rock-salt scandium monosulfide (Fm-3m), uniaxial strain ∥ [110]: +1.2%
functional: PET-OMat-S (machine-learned potential)
wavenumber of the lowest-lying optical phonon at the Brillouin zone centre (negative if imaginary): 300.6 cm⁻¹

rock-salt MgSe (Fm-3m), +1.2% uniaxial strain along [001]
functional: r2SCAN+D3(BJ)
εs: 16.4

alpha-quartz SiO2 (P3221), S on O's site next to interstitial Cu
functional: r²SCAN
remark: the host may rearrange around S_O–Cu_i(-1)
(-/+) level relative to the valence band maximum: 4.86 eV

monoclinic Sc6Te3SeS2 (C2/m)
functional: r²SCAN
selenium electric field gradient (Vzz): -3.83 ×10²¹ V/m²
Se-site field-gradient asymmetry parameter: 0.08
sulfur electric field gradient (Vzz): -1.14 ×10²¹ V/m²
S-site field-gradient asymmetry parameter: 0.07
modulus of the sulfur nuclear quadrupole coupling e²Qq/h: 1.92 MHz
max. NQR freq. (S): 0.959 MHz

C11b Cr2Al, uniaxial strain ∥ [001]: +1%
functional: LDA
calculated E_gap: 0.00 eV

monoclinic RbAu2In2 (C2/m)
functional: r²SCAN
Au-5d N(EF) per eV per Au atom: 0.064
In-5s N(EF) per eV per In atom: 0.11
In-5p N(EF) per eV per In atom: 0.53

cubic cesium perchlorate
functional: r²SCAN
remark: signs depend on the cell's orientation
piezoelectric stress constant (e14): 0.03 C/m²

cubic Ni3CuO (Pm-3m)
functional: r²SCAN
logarithmic derivative of the magnetic moment with respect to volume: 6.06
bulk modulus: 174 GPa

half-Heusler TaRuSb
functional: r²SCAN
electron–LO-phonon coupling constant αe: 0.262
polaronic binding energy of a conduction electron: 9.1 meV
electron polaron effective mass: 0.34 m_0
valence-band Fröhlich constant: 0.376
hole polaron stabilization energy: 13 meV
hole polaron effective mass: 0.74 m_0

monoclinic Sr3Si4P6 (P21/m)
functional: r²SCAN
magnetic moment per atom: 0.00 μB/atom

Re on a N-terminated diamond(100) substrate
functional: r2SCAN with HSE06 band edges
remark: this method failed its lab check
ΦBn: 3.21 eV
ΦBp: 2.09 eV

Y6PSe2S3 (C2/m)
functional: r²SCAN
interband imaginary permittivity ε″ at 0.5 eV: 121
interband imaginary permittivity ε″ at 0.75 eV: 34
interband imaginary permittivity ε″ at 1 eV: 13
interband imaginary permittivity ε″ at 1.25 eV: 6.7
interband imaginary permittivity ε″ at 1.5 eV: 4.1
interband imaginary permittivity ε″ at 2 eV: 2.2